Simulation summary

1. La2PdIrO6 (C2/c): DFT (r2SCAN) magnetic moment 0.00 μB per atom
2. cubic CoNi₃Si₈ (Pm3̄m): DFT (r2SCAN) phonon energy at 50% accumulation of the 77 K electrical resistivity 16 meV
3. amorphous AlN, Cl interstitial, avg. over sites, EF = 0 at the VBM, Cl₂ molecule reference: DFT (r2SCAN) (remark: the same calculation in HSE06 failed its lab check in oxides; a learned potential made the glass) defect formation energy E_f in the +1 charge state 1.36 eV, defect formation energy E_f in the 0 charge state 1.76 eV, defect formation energy E_f in the -1 charge state 2.42 eV
4. orthorhombic Bi₂Hf (Pnnm): r2SCAN+rVV10 average Hf Bader charge 1.34 e, average Bi Bader charge -0.67 e
5. monoclinic Ca₃Ga₂Zn₄ (C2/m): DFT (r2SCAN) electric field gradient Vzz at Ga 10.4 ×10²¹ V/m², Ga quadrupolar asymmetry parameter ηQ 0.06, absolute value of the nuclear quadrupole coupling constant of gallium 42.9 MHz, position of the highest-frequency peak in the gallium NQR spectrum 21.5 MHz
6. tetragonal Ag₂Mg₃Pt (P4/mmm): DFT (LDA) (remark: doubtful: it includes the strain energy of another functional's geometry) enthalpy of formation -0.45 eV per atom
7. Ga4As3P (P-43m), O on As's site: hybrid DFT (HSE06) E(1-/1+) - E_VBM 1.02 eV, E_CBM - E(1-/1+) 0.65 eV
8. trigonal S₃SnTaTe (P3m1): rev-vdW-DF2 average volume per atom 23.3 Å3/atom
9. tetragonal BaInLa₂N (P4/mmm): DFT-PBEsol softest optical mode frequency at q = 0 (negative if unstable) -28.42 cm^-1
10. YPdAu4 (F-43m): r2SCAN-L average volume per atom 19.5 Å3/atom
11. inverse spinel CuGa₂O₄(103) slab (Imma): DFT (r2SCAN) surface formation energy 1.38 J m-2
12. monoclinic Ag₂O₂Te (P2₁): r2SCAN+rVV10 average volume per atom 15.9 Å3/atom
13. NaInS2 (R-3m): DFT (r2SCAN) average self-force constant of Na 33 N/m, average self-force constant of In 118 N/m, average self-force constant of S 100 N/m
14. PbTe (Cmcm): r2SCAN+rVV10 Pb–Te nearest-neighbor distance 3.01 Å
15. FeSbO4 (Cmmm), at 300 K: r2SCAN+U cutoff frequency for 50% of the phonon heat transport in 100 nm grains 143 cm^-1, cutoff frequency for 90% of the phonon heat transport in 100 nm grains 317 cm^-1
16. Mg3Hf3NiPd5 (Cmm2), at 8 GPa: DFT-PBEsol softest optical mode frequency at q = 0 (negative if unstable) 63.36 cm^-1